LaNiRu [Imma, No. 74]; r2SCAN (remark: metallic, and in good metals electrons carry most of the heat); electronic thermal conductivity by Wiedemann Franz at 300 K 22 W/(m K); bulk over shear modulus 4.15; longitudinal sound speed 4.23 km/s; transverse sound speed 1.81 km/s; mean sound speed 2.04 km/s; Debye temperature 234 K; minimum lattice thermal conductivity 0.65 W/(m K)
ScNiZn [Cmcm, No. 63]; r2SCAN (remark: metallic, and in good metals electrons carry most of the heat); electronic thermal conductivity by Wiedemann Franz at 300 K 43 W/(m K); bulk over shear modulus 2.21; longitudinal sound speed 5.49 km/s; transverse sound speed 2.92 km/s; mean sound speed 3.26 km/s; Debye temperature 392 K; minimum lattice thermal conductivity 1.0 W/(m K)
ThSi2-type BaGe2; r2SCAN (remark: metallic, and in good metals electrons carry most of the heat); electronic thermal conductivity by Wiedemann Franz at 300 K 6.6 W/(m K); bulk over shear modulus 1.96; longitudinal sound speed 3.63 km/s; transverse sound speed 2.00 km/s; mean sound speed 2.23 km/s; Debye temperature 218 K; minimum lattice thermal conductivity 0.46 W/(m K)
Sc6As5Se [C2/m, No. 12]; r2SCAN (remark: metallic, and in good metals electrons carry most of the heat); electronic thermal conductivity by Wiedemann Franz at 300 K 45 W/(m K); bulk over shear modulus 1.44; longitudinal sound speed 6.01 km/s; transverse sound speed 3.61 km/s; mean sound speed 3.99 km/s; Debye temperature 434 K; minimum lattice thermal conductivity 0.98 W/(m K)
NiAs-type CrTe; r2SCAN (remark: metallic, and in good metals electrons carry most of the heat); electronic thermal conductivity by Wiedemann Franz at 300 K (PBEsol) 22 W/(m K); bulk over shear modulus 3.22; longitudinal sound speed 3.84 km/s; transverse sound speed 1.80 km/s; mean sound speed 2.03 km/s; Debye temperature 210 K; minimum lattice thermal conductivity 0.50 W/(m K)
Ir2Pt [P-3m1]; r2SCAN (remark: metallic, and in good metals electrons carry most of the heat); electronic thermal conductivity by Wiedemann Franz at 300 K 92 W/(m K); bulk over shear modulus 2.05; longitudinal sound speed 5.02 km/s; transverse sound speed 2.73 km/s; mean sound speed 3.04 km/s; Debye temperature 371 K; minimum lattice thermal conductivity 0.98 W/(m K)
ZrPtAl [P-62c, No. 190]; r2SCAN (remark: metallic, and in good metals electrons carry most of the heat); electronic thermal conductivity by Wiedemann Franz at 300 K 3.5 W/(m K); bulk over shear modulus 3.05; longitudinal sound speed 4.94 km/s; transverse sound speed 2.36 km/s; mean sound speed 2.65 km/s; Debye temperature 303 K; minimum lattice thermal conductivity 0.79 W/(m K)
MoRh2 [Cmcm, No. 63]; r2SCAN (remark: metallic, and in good metals electrons carry most of the heat); electronic thermal conductivity by Wiedemann Franz at 300 K 32 W/(m K); bulk over shear modulus 2.00; longitudinal sound speed 6.43 km/s; transverse sound speed 3.52 km/s; mean sound speed 3.93 km/s; Debye temperature 483 K; minimum lattice thermal conductivity 1.3 W/(m K)
L12 MnPt3 [Pm-3m]; r2SCAN (remark: metallic, and in good metals electrons carry most of the heat); electronic thermal conductivity by Wiedemann Franz at 300 K (PBEsol) 95 W/(m K); bulk over shear modulus 2.45; longitudinal sound speed 4.45 km/s; transverse sound speed 2.29 km/s; mean sound speed 2.56 km/s; Debye temperature 310 K; minimum lattice thermal conductivity 0.83 W/(m K)
Ni3Ge2 [Pmma]; r2SCAN (remark: metallic, and in good metals electrons carry most of the heat); electronic thermal conductivity by Wiedemann Franz at 300 K 30 W/(m K); bulk over shear modulus 2.12; longitudinal sound speed 5.79 km/s; transverse sound speed 3.12 km/s; mean sound speed 3.48 km/s; Debye temperature 446 K; minimum lattice thermal conductivity 1.2 W/(m K)
Sc6GeSe5 [C2/m, No. 12]; r2SCAN (remark: metallic, and in good metals electrons carry most of the heat); electronic thermal conductivity by Wiedemann Franz at 300 K 25 W/(m K); bulk over shear modulus 1.66; longitudinal sound speed 5.51 km/s; transverse sound speed 3.18 km/s; mean sound speed 3.53 km/s; Debye temperature 384 K; minimum lattice thermal conductivity 0.88 W/(m K)
CrB4 [Pnnm], at 300 K; r2SCAN (remark: metallic, and in good metals electrons carry most of the heat; the lattice part leaves out scattering by electrons, so may be too high); electronic thermal conductivity by Wiedemann Franz at 300 K 47 W/(m K); lattice thermal conductivity (a) 65 W/(m K); lattice thermal conductivity (b) 80 W/(m K); lattice thermal conductivity (c) 73 W/(m K)
PdSn [Pnma, No. 62], at 300 K; r2SCAN (remark: metallic, and in good metals electrons carry most of the heat; the lattice part leaves out scattering by electrons, so may be too high); electronic thermal conductivity by Wiedemann Franz at 300 K 61 W/(m K); lattice thermal conductivity 3.1 W/(m K); isotopically pure lattice thermal conductivity 3.1 W/(m K); lattice thermal conductivity in 100 nm grains 2.4 W/(m K); lattice thermal diffusivity 1.5 mm²/s; isochoric heat capacity 2.06 MJ/(m³ K); heat capacity weighted anharmonic linewidth percent of frequency 2.0
Ta6C5 [C2/m, No. 12]; r2SCAN (remark: metallic, and in good metals electrons carry most of the heat); electronic thermal conductivity by Wiedemann Franz at 300 K 21 W/(m K); bulk over shear modulus 1.57; longitudinal sound speed 6.05 km/s; transverse sound speed 3.55 km/s; mean sound speed 3.94 km/s; Debye temperature 512 K; minimum lattice thermal conductivity 1.4 W/(m K)
ScRhPtAu [Pmmm, No. 47]; r2SCAN (remark: metallic, and in good metals electrons carry most of the heat); electronic thermal conductivity by Wiedemann Franz at 300 K 34 W/(m K); bulk over shear modulus 2.29; longitudinal sound speed 4.61 km/s; transverse sound speed 2.42 km/s; mean sound speed 2.71 km/s; Debye temperature 320 K; minimum lattice thermal conductivity 0.83 W/(m K)
V2GaC [R-3m, No. 166]; r2SCAN (remark: metallic, and in good metals electrons carry most of the heat); electronic thermal conductivity by Wiedemann Franz at 300 K 30 W/(m K); bulk over shear modulus 1.72; longitudinal sound speed 6.82 km/s; transverse sound speed 3.90 km/s; mean sound speed 4.34 km/s; Debye temperature 565 K; minimum lattice thermal conductivity 1.6 W/(m K)
SrAgZnGa2 [I-4m2, No. 119]; r2SCAN (remark: metallic, and in good metals electrons carry most of the heat); electronic thermal conductivity by Wiedemann Franz at 300 K (PBEsol) 37 W/(m K); bulk over shear modulus 2.20; longitudinal sound speed 3.93 km/s; transverse sound speed 2.09 km/s; mean sound speed 2.34 km/s; Debye temperature 252 K; minimum lattice thermal conductivity 0.59 W/(m K)
PtSnGe [F-43m, No. 216]; r2SCAN (remark: metallic, and in good metals electrons carry most of the heat); electronic thermal conductivity by Wiedemann Franz at 300 K 39 W/(m K); bulk over shear modulus 6.05; longitudinal sound speed 3.69 km/s; transverse sound speed 1.36 km/s; mean sound speed 1.54 km/s; Debye temperature 168 K; minimum lattice thermal conductivity 0.48 W/(m K)
Ga2Ti5N3 [R-3m, No. 166]; r2SCAN (remark: metallic, and in good metals electrons carry most of the heat); electronic thermal conductivity by Wiedemann Franz at 300 K 13 W/(m K); bulk over shear modulus 1.51; longitudinal sound speed 7.80 km/s; transverse sound speed 4.63 km/s; mean sound speed 5.12 km/s; Debye temperature 662 K; minimum lattice thermal conductivity 1.8 W/(m K)
Pd2Au [I4/mmm, No. 139]; r2SCAN (remark: metallic, and in good metals electrons carry most of the heat); electronic thermal conductivity by Wiedemann Franz at 300 K 91 W/(m K); bulk over shear modulus 4.63; transverse sound speed 1.62 km/s; mean sound speed 1.83 km/s; Debye temperature 218 K; minimum lattice thermal conductivity 0.64 W/(m K)
HfMoAs [P-62m, No. 189]; r2SCAN (remark: metallic, and in good metals electrons carry most of the heat); electronic thermal conductivity by Wiedemann Franz at 300 K 11 W/(m K); bulk over shear modulus 1.84; longitudinal sound speed 5.42 km/s; transverse sound speed 3.04 km/s; mean sound speed 3.38 km/s; Debye temperature 394 K; minimum lattice thermal conductivity 0.98 W/(m K)